Formula  Space group  Method  Result
beta-cristobalite silica  #122  DFT (LDA)  conventional cell volume (12 atoms) 156.5 Å³
rhombohedral NaYO2 (sodium yttrium oxide)  #166  DFT (r2SCAN)  conventional cell volume (hexagonal axes) 165.0 Å³; number of atoms in the cell 12